Computed values

At the HSE level, silver aluminum selenide (P3m1) shows a net magnetic moment of 0.00 μB per formula unit.
At the GGA-PBEsol level, NdCuAl (P-62m) (remark: other calculations of this phase find no net moment) shows a total magnetic moment of 3.41 μB/formula unit.
According to GGA-PBEsol, CrZr4NbN6 (P-3m1) (remark: another spin order may be lower) has a total spin moment of 1.88 μB per formula unit.
According to r²SCAN, barium hexachloroplatinate (R-3) has a total magnetic moment of 0.00 μB/formula unit.